1. La2Pd4Ga5 (Fmmm): r2SCAN principal EFG component Vzz at the La site 13.0 ×10²¹ V/m², asymmetry parameter of the electric field gradient at La 0.17, La NQCC (absolute value) 65.0 MHz, highest-frequency La NQR line 13.9 MHz, principal EFG component Vzz at the Pd site -3.24 ×10²¹ V/m², asymmetry parameter of the electric field gradient at Pd 0.49